DFT results

Compound; Space group; Functional; Lowest Γ-point phonon frequency excluding acoustic modes (imaginary reported as negative) [cm-1]
Ti2VRuN4; P-6m2; DFT-HSE06; -265.9